First-principles data

| Crystal | Symmetry | Case | Theory | Result | lab value |
|---|---|---|---|---|---|
| anorpiment (arsenious sulfide) | - | T = 300 K | r2SCAN+rVV10 | lattice thermal conductivity κL in the a direction 2.0 W m⁻¹ K⁻¹; LTC along the b-axis 1.6 W m⁻¹ K⁻¹; lattice thermal conductivity κl in the c direction 0.79 W m⁻¹ K⁻¹ | As2S3 (amorphous): thermal conductivity 0.16 W/(m K) (283 K); As2S3 (amorphous, glass): thermal conductivity 0.17 W/(m K) |
| Cu2 Ga1 In1 Se4 | #121 | T = 300 K | r2SCAN meta-GGA | lattice thermal conductivity κL in the a direction 7.2 W m⁻¹ K⁻¹; LTC along the b-axis 7.2 W m⁻¹ K⁻¹; lattice thermal conductivity κl in the c direction 6.3 W m⁻¹ K⁻¹ | - |
| Ba2 Ce1 O6 Sb1 | #12 | T = 300 K | r2SCAN+U | phonon thermal conductivity 1.7 W m⁻¹ K⁻¹; lattice thermal conductivity without isotope scattering 1.7 W m⁻¹ K⁻¹; lattice thermal conductivity at a crystallite size of 100 nm 1.6 W m⁻¹ K⁻¹; thermal diffusivity α (lattice only) 0.80 mm²/s; isochoric volumetric heat capacity 2.17 MJ/(m³ K); heat-capacity-weighted mean anharmonic linewidth relative to frequency (%) 3.8 | - |
| Bi1 Fe1 O4 | #109 | T = 300 K | r2SCAN+U | phonon thermal conductivity 11 W m⁻¹ K⁻¹; lattice thermal conductivity without isotope scattering 11 W m⁻¹ K⁻¹; lattice thermal conductivity at a crystallite size of 100 nm 6.7 W m⁻¹ K⁻¹; thermal diffusivity α (lattice only) 4.2 mm²/s; isochoric volumetric heat capacity 2.68 MJ/(m³ K); heat-capacity-weighted mean anharmonic linewidth relative to frequency (%) 1.8 | - |
| beta-diindium trisulfide | - | T = 600 K | r2SCAN meta-GGA | phonon thermal conductivity 1.2 W m⁻¹ K⁻¹; lattice thermal conductivity without isotope scattering 1.2 W m⁻¹ K⁻¹; lattice thermal conductivity at a crystallite size of 100 nm 0.91 W m⁻¹ K⁻¹; thermal diffusivity α (lattice only) 0.73 mm²/s; isochoric volumetric heat capacity 1.68 MJ/(m³ K); heat-capacity-weighted mean anharmonic linewidth relative to frequency (%) 6.0 | - |
| delafossite copper aluminum dioxide | #166 | T = 600 K | r2SCAN meta-GGA | lattice thermal conductivity κL in the a direction 24 W m⁻¹ K⁻¹; LTC along the b-axis 24 W m⁻¹ K⁻¹; lattice thermal conductivity κl in the c direction 28 W m⁻¹ K⁻¹ | - |
| As4 Ga3 In1 | #215 | T = 600 K | r2SCAN+rVV10 | phonon thermal conductivity 11 W m⁻¹ K⁻¹; lattice thermal conductivity without isotope scattering 11 W m⁻¹ K⁻¹; lattice thermal conductivity at a crystallite size of 100 nm 5.6 W m⁻¹ K⁻¹; thermal diffusivity α (lattice only) 6.3 mm²/s; isochoric volumetric heat capacity 1.71 MJ/(m³ K); heat-capacity-weighted mean anharmonic linewidth relative to frequency (%) 1.6 | - |
| Ag3 P7 Sn1 | #11 | T = 600 K | r2SCAN meta-GGA | lattice thermal conductivity κL in the a direction 1.4 W m⁻¹ K⁻¹; LTC along the b-axis 1.3 W m⁻¹ K⁻¹; lattice thermal conductivity κl in the c direction 1.4 W m⁻¹ K⁻¹ | - |